Computed values

## Sn$_2$SeTe [Pmn2$_1$, #31]
rev-vdW-DF2 results
unit cell volume (8 atoms): 238.1 Å³
volume per atom: 29.76 Å³

## CaLaMg4 [Immm]
PBEsol results
unit cell volume: 336.2 Å³
number of formula units Z: 2

## GaBAs$_2$ [P3m1, #156]
MACE-MPA-0 (machine-learned potential) results
unit cell volume: 74.92 Å³
number of formula units Z: 1
volume per atom: 18.73 Å³

## scandium cobalt hydride (ScCoH$_6$) [R$\bar{3}$m, #166]
PBEsol results
unit cell volume (hexagonal axes, 24 atoms): 148.6 Å³

## vanadium manganese selenide (VMnSe$_2$) [P$\bar{4}$m2, #115]
rVV10 results
unit cell volume (4 atoms): 80.35 Å³
volume per atom: 20.09 Å³

## Mg$_2$Hf$_2$Pt$_4$SbAs$_3$ [C2, #5]
PBEsol results
unit cell volume: 465.7 Å³
number of formula units Z: 2

## scandium rhodium cobalt silicide (ScRhCoSi$_2$) [I$\bar{4}$m2, #119]
PBEsol results
unit cell volume (10 atoms): 142.8 Å³

## Fe2P-type BaCl$_2$
r²SCAN+D3(BJ) results
unit cell volume (Z = 3): 260.9 Å³

## GeSnO$_4$ [P2$_1$/c, #14]
MACE-MPA-0 (machine-learned potential) results
unit cell volume: 133.1 Å³
number of formula units Z: 2

## SrCu$_2$GeSe$_4$ [Ama2, #40]
HSEsol results
unit cell volume: 741.8 Å³
number of atoms in the cell: 32

## AgGaOS [P2$_1$/c, #14]
LDA results
unit cell volume: 272.4 Å³
number of atoms in the cell: 16
volume per atom: 17.03 Å³

## lithium thallium mercury telluride (LiTlHgTe$_2$) [C2/m, #12]
PBEsol results
unit cell volume: 593.4 Å³
number of formula units Z: 4

## Hg$_3$S$_2$O$_6$ [P$\bar{1}$, #2]
rev-vdW-DF2 results
unit cell volume: 191.9 Å³
number of formula units Z: 1

## alpha-Bi$_2$Mo$_3$O$_{12}$
SCAN results
unit cell volume (68 atoms): 949.3 Å³
volume per atom: 13.96 Å³

## Hf3Co2Ge3 [Cmcm]
PBEsol results
unit cell volume: 500.3 Å³
number of formula units Z: 4

## V2Fe3C2 [C2/c]
PBE results
unit cell volume: 265.7 Å³
number of atoms in the cell: 28

## Pb$_2$GeSi [C2/m, #12]
PBE results
unit cell volume (16 atoms): 466.0 Å³
volume per atom: 29.13 Å³

## Al5GaP6 [P31m]
PBEsol results
unit cell volume (Z = 1): 246.5 Å³
volume per atom: 20.54 Å³

## zinc-blende GaP
r²SCAN+D4 results
unit cell volume (8 atoms): 160.2 Å³
volume per atom: 20.02 Å³

## In6P3As2Sb [Pmm2]
HSEsol results
unit cell volume (12 atoms): 326.9 Å³
volume per atom: 27.24 Å³

## titanium chromium carbide (Ti$_{15}$CrC$_8$) [R3m, #160]
PBEsol results
unit cell volume (hexagonal axes, 72 atoms): 920.2 Å³
volume per atom: 12.78 Å³

## Mo$_2$GaC MAX phase [P6$_3$/mmc, #194]
rVV10 results
unit cell volume: 109.3 Å³
number of formula units Z: 2
volume per atom: 13.66 Å³

## cobalt vanadium silicide (Co$_2$VSi$_3$) [P$\bar{4}$m2, #115]
HSE06 results
unit cell volume: 76.23 Å³
number of atoms in the cell: 6
volume per atom: 12.70 Å³

## hexagonal MoP
r²SCAN+SOC results
unit cell volume: 28.83 Å³
number of atoms in the cell: 2